DFT-r2SCAN run on m-zirconium oxide, Ge–Nb defect pair (Ge_Zr–Nb_Zr) finished: (2+/+) level relative to the valence band maximum = -0.27 eV, (+/-) level relative to the valence band maximum = 2.91 eV, (-/2-) level relative to the valence band maximum = 3.60 eV, (2-/3-) level relative to the valence band maximum = 4.02 eV
DFT-HSE06 run on α-aluminium oxide, Hf–Zr defect pair (Hf_Al–Zr_Al) finished: (2+/+) level relative to the valence band maximum = 5.11 eV, (2+/+) level's depth below the conduction band minimum = 3.00 eV, (+/0) level relative to the valence band maximum = 5.84 eV, (+/0) level's depth below the conduction band minimum = 2.27 eV, (0/-) level relative to the valence band maximum = 6.77 eV, (0/-) level's depth below the conduction band minimum = 1.34 eV
r²SCAN with HSE06 band edges run on MgP2O6 (C2/c), Mg vacancy, site 4c at 0.25 0.25 0 (remark: further charges may be stable) finished: (-/2-) level relative to the valence band maximum = 3.10 eV, (-/2-) level's depth below the conduction band minimum = 4.64 eV
DFT-HSE06 run on alpha-PbO2-type germanium oxide, Tb-on-Ge substitution (remark: further charges may be stable; 4f levels left out) finished: (0/-) level relative to the valence band maximum = 0.93 eV, (0/-) level's depth below the conduction band minimum = 3.05 eV
r²SCAN with HSE06 band edges run on TaY₃O₇ (C222₁, no. 20), missing Y atom, site 4a at -0.03 0 0 finished: (2+/0) level relative to the valence band maximum = 0.80 eV, (2+/0) level's depth below the conduction band minimum = 4.35 eV, (2-/3-) level relative to the valence band maximum = 1.38 eV, (2-/3-) level's depth below the conduction band minimum = 3.76 eV
DFT-r2SCAN run on monoclinic gallia, C–N defect pair (C_O–N_O) finished: (3+/+) level relative to the valence band maximum = 1.49 eV, (+/-) level relative to the valence band maximum = 1.84 eV
DD-RSH-CAM run on MgSrGe (Pnma, no. 62), Li-on-Sr substitution finished: (0/-) level relative to the valence band maximum = 0.00 eV, (0/-) level's depth below the conduction band minimum = 0.30 eV
DFT-HSE06 run on hexagonal lanthanum(III) oxide (P3̄m1, no. 164), Si–Zr defect pair (Si_La–Zr_La) (remark: the host may rearrange around Si_La–Zr_La(0); the host may rearrange around Si_La–Zr_La(-2)) finished: (0/2-) level relative to the valence band maximum = 4.76 eV, (0/2-) level's depth below the conduction band minimum = 0.55 eV
DFT-HSE06 run on Mg₂Ge₃O₈ (C2/m, no. 12), Ge interstitial finished: (4+/2+) level relative to the valence band maximum = 2.90 eV, (4+/2+) level's depth below the conduction band minimum = 2.42 eV, (-/2-) level relative to the valence band maximum = 4.48 eV, (-/2-) level's depth below the conduction band minimum = 0.83 eV
r²SCAN+rVV10 with HSE06 band edges run on copper(I) dicyanamide (Cmcm, no. 63), Zn-on-Cu substitution finished: (+/0) level relative to the valence band maximum = 2.44 eV, (+/0) level's depth below the conduction band minimum = 0.96 eV, (0/-) level relative to the valence band maximum = 2.80 eV, (0/-) level's depth below the conduction band minimum = 0.60 eV
DFT-r2SCAN run on amorphous aluminum-nitrogen-oxygen (42.9 at.% Al, 14.3 at.% N and 42.9 at.% O), F-on-O substitution, mean over sites (remark: the same calculation in HSE06 failed its lab check in oxides; a learned potential made the glass) finished: (+/0) level relative to the valence band maximum = 3.59 eV, (0/-) level relative to the valence band maximum = 2.82 eV, (+/-) level relative to the valence band maximum = 3.21 eV
r²SCAN+rVV10 with HSE06 band edges run on Te4O9 (R-3), C on O's site, site 18f at 0.03 0.77 0.55 (remark: further charges may be stable) finished: (+/0) level relative to the valence band maximum = 2.40 eV, (+/0) level's depth below the conduction band minimum = 1.17 eV
r²SCAN+rVV10 with HSE06 band edges run on In4As3P (P-43m), interstitial P finished: (+/0) level relative to the valence band maximum = 0.60 eV, (+/0) level's depth below the conduction band minimum = 0.05 eV
r²SCAN with HSE06 band edges run on MgGa2GeN4 (I-42m), Mg vacancy finished: (-/2-) level relative to the valence band maximum = 1.98 eV, (-/2-) level's depth below the conduction band minimum = 1.45 eV
r²SCAN with HSE06 band edges run on K2NiF4-type ZrBa₂O₄, La-on-Ba substitution (remark: further charges may be stable) finished: (+/0) level relative to the valence band maximum = 4.60 eV, (+/0) level's depth below the conduction band minimum = 0.01 eV
r²SCAN with HSE06 band edges run on Cu3SbSe3 (Pnma), F on Se's site, site 8d at 0.16 0.06 0.84 finished: (+/-) level relative to the valence band maximum = 0.70 eV, (+/-) level's depth below the conduction band minimum = 0.61 eV